DFT results

Calculations on triclinic Ag₁₂Hg₆PdGe₅S₂₄ (No. 1) with r2SCANh yield a unit cell volume of 1101 Å³ and a number of formula units Z of 1.
With r²SCAN, we obtain for orthorhombic MoGe₂ (No. 62) a unit cell volume of 188.6 Å³ and a number of atoms in the cell of 12.